DFT results

| crystal | space group | theory | remark | magnetic moment [μB/formula unit] |
|---|---|---|---|---|
| rhombohedral TmAgTe2 | R-3m | optB86b-vdW+U+SOC | other calculations of this phase find no net moment | 1.53 |